We ran r2SCAN+U on BiFe(BO<sub>3</sub>)<sub>2</sub> [R-3, no. 148] and found that its average self-force constant of Bi is 151 N/m, its average self-force constant of Fe is 238 N/m, its average self-force constant of B is 598 N/m and its average self-force constant of O is 306 N/m.
We ran WC on B2 SrO (remark: doubtful: it includes the strain energy of another functional's geometry) and found that its total energy with respect to the NaCl-type structure is 371.9 meV atom⁻¹.
We ran optB88-vdW on CdSnSiO<sub>5</sub> [C2/c, no. 15] and found that its average electron effective mass is 0.29 m₀.
We ran BLYP on WAl [P4/nmm, no. 129] and found that its DOS within ~0.2 eV of E<sub>F</sub> is 0.469 states/eV per atom and its Fermi velocity averaged over the Fermi surface is 4.718 10⁵ m/s.